DFT results

Compound & Space group & Method & Calculated E_g (direct) [eV] \\
\hline
PbGeSe2 & R3m & hybrid DFT (HSE06) & 0.67 \\